Calculated properties

crystal, symmetry, theory, absorption cross section per unit volume of a small sphere in water from 400 to 700 nm [μm²/μm³], absorption cross section per unit volume of a small sphere in water from 700 to 1350 nm [μm²/μm³]
HgAs₂, C2/m, r2SCAN+rVV10, 7.0, 0.93
Rh₂PdZn₉, P4/mmm, DFT-r2SCAN, 27, 2.8
BaAu₂GaSn, P4/nmm, DFT-r2SCAN, 23, 6.1
La₂RuP, Amm2, DFT-r2SCAN, 16, 4.7
YAu₂Al₃, P6/mmm, DFT-r2SCAN, 15, 4.6
La₅Zr₃N₈, R-3m, DFT-r2SCAN, 10, 27
Ba₂ZnNbO₆, Fm-3m, DFT-r2SCAN, 2.1, 28
Pd₇SnSb₂Te₂, I4/mmm, DFT-r2SCAN, 20, 3.5
Y₂MgCo, P4/mmm, DFT-r2SCAN, 19, 7.2
Ti2Ta3Mo4, P-3m1, DFT-r2SCAN, 12, 4.6
Ru5Al4Si, P4/mmm, DFT-r2SCAN, 23, 5.9
Hf₂WNi, P4/mmm, DFT-r2SCAN, 15, 5.2
CaNiCN, P4/nmm, DFT-r2SCAN, 20, 12
Ni₂RhB, Cmcm, DFT-r2SCAN, 18, 3.3
Ti₆TaAl₅, Cmmm, DFT-r2SCAN, 14, 3.7
SrCaAgSn, F-43m, DFT-r2SCAN, 20, 7.4
Ca3Pt8Ga, R3m, DFT-r2SCAN, 15, 5.4
La₂Cu₂Ag₃, C2/m, DFT-r2SCAN, 22, 5.4
La₄Sn₂O, I4/mmm, DFT-r2SCAN, 17, 6.6
ScAg₈Al₄, I4/mmm, DFT-r2SCAN, 17, 4.5
Y₂RhIrGe₂, Pmc2₁, DFT-r2SCAN, 14, 6.1
Ta₃CrAl₂C₂, P3m1, DFT-r2SCAN, 13, 5.0
Y₂Ni₃PdSi₄, P-4m2, DFT-r2SCAN, 19, 7.3
CoInGa₂, Cmcm, DFT-r2SCAN, 7.5, 4.4
Nb6CoAs2, P-62m, DFT-r2SCAN, 12, 4.2
ScTi₂NiIr₂Al₃, Amm2, DFT-r2SCAN, 12, 3.1
Sc₄AuGa₃, P4/mmm, DFT-r2SCAN, 16, 4.3
CaY₂Ir₉, R-3m, DFT-r2SCAN, 12, 3.4
Ca₃Au₂In, P4/mmm, DFT-r2SCAN, 37, 3.8
La₂AgZn₃In₄, P-4m2, DFT-r2SCAN, 15, 5.4
Hf6CoPt2, Amm2, DFT-r2SCAN, 15, 5.0
La₂Ni₃Si, Fmmm, DFT-r2SCAN, 18, 4.3